Computed values

r2SCAN+U predicts that MnGeO3 in C2/c has a rigidity modulus of 50.7 GPa, a Young's modulus of 133 GPa, a transverse contraction ratio of 0.31, a density ρ of 4.89 g cm⁻³, an inverse volume compressibility of 110 GPa and a universal anisotropy index A^U of 0.44. Experiment gives MnGeO3 (orthopyroxene (enstatite type), Pbca) a density of 4.777 g/cm³ (X-ray lattice constants).
rVV10 gives NbS2 in P63/mmc, #194 a mean density of states in a window of roughly ±0.4 eV centred on E_F of 0.615 states/eV per atom.